PBE run on Co₆P₄Sc in No. 187 finished: volume of the unit cell = 126.1 Å³, number of atoms in the cell = 11, volume per atom = 11.46 Å³
HSE06 run on Zn5Ir6Al in Immm finished: conventional cell volume (Z = 2) = 324.9 Å³
RPBE run on W finished: unit cell volume (2 atoms) = 32.67 Å³
PBEsol run on YScAlN3 in Amm2 finished: unit cell volume (Z = 4) = 283.0 Å³, volume per atom = 11.79 Å³
r2SCAN+D4 run on B3 CaO finished: unit cell volume = 140.7 Å³, number of atoms in the cell = 8
PBE run on half-Heusler BiMnPt finished: unit-cell volume = 263.5 Å³, number of atoms in the cell = 12
PBE+D3(BJ) run on SSeW in No. 187 finished: cell volume V = 111.5 Å³, number of atoms in the cell = 6
r2SCAN+rVV10 run on CsAuBr4 in P21/c finished: volume of the conventional unit cell = 421.1 Å³, number of formula units Z = 2